Simulation summary

At the DFT-r2SCAN level, CaNiPd2Ga4 (space group R-3m, No. 166) shows a unit cell volume (hexagonal axes, 24 atoms) of 407.8 Å³.
According to DFT-PBE, AlNbC2 (space group R-3m, No. 166) has a cell volume V (hexagonal axes) of 126.5 Å³ and a number of formula units Z of 3.
According to DFT-PBEsol, BaSrCdO3 (space group Imm2, No. 44) has a volume of the unit cell (Z = 2) of 209.6 Å³ and a volume per atom of 17.46 Å³.
At the DFT (LDA) level, MnPd2Ga (space group Fm-3m, No. 225) shows a cell volume of 219.3 Å³ and a number of atoms in the cell of 16.
At the GFN1-xTB (tight binding) level, GeSi5 (space group P3m1, No. 156) shows a cell volume V (Z = 1) of 134.0 Å³.
At the PW91 level, NaGaS2 (space group I-42d) shows a unit cell volume (Z = 4) of 377.8 Å³.
According to DFT-r2SCAN, CdAu2SnS4 (space group Pmma) has a cell volume (16 atoms) of 382.9 Å³.
At the r2SCAN+U level, YCrF7 (space group P21/c, No. 14) shows a volume of the conventional unit cell of 479.2 Å³ and a number of formula units Z of 4.
At the DFT-PBE level, zinc blende ZnS shows a unit cell volume (Z = 4) of 161.6 Å³ and a volume per atom of 20.20 Å³.
At the DFT-PBE level, Pd2Ge (space group P63/mmc, No. 194) shows a conventional cell volume of 91.94 Å³ and a number of formula units Z of 2.
At the DFT-PBEsol level, BaSrSi (space group Pnma, No. 62) shows a unit cell volume (Z = 4) of 416.0 Å³ and a volume per atom of 34.67 Å³.
According to PBE+U, Cs2Mn3CoF12 (space group R-3m) has a unit cell volume (hexagonal axes) of 919.1 Å³ and a number of formula units Z of 3.
According to DFT-r2SCAN, Ni5SnGe (space group P4/mmm, No. 123) has a unit-cell volume (Z = 1) of 89.39 Å³ and a volume per atom of 12.77 Å³.
At the PBE+U level, RbBaCrO3 (space group Cmce, No. 64) shows a cell volume V (48 atoms) of 925.0 Å³.
According to DFT (LDA), Ge2Si (space group I-4m2) has a unit-cell volume (Z = 4) of 258.9 Å³.
According to TPSS, AgPtCu4 (space group F-43m) has a unit-cell volume (Z = 4) of 311.8 Å³.